DFT results

## ThTl₃ in Pm-3m
r²SCAN results
magnetic moment: 0.00 Bohr magnetons per atom

## Ba₂MoO₄ in I4/mmm
r²SCAN results
magnetic moment: 0.00 Bohr magnetons per atom

## KTl₂CrF₆ in Fm-3m
r²SCAN+U results
E_form: -2.66 eV atom⁻¹

## ScCrS2 in P-3m1
r²SCAN results
E_form: -1.50 eV atom⁻¹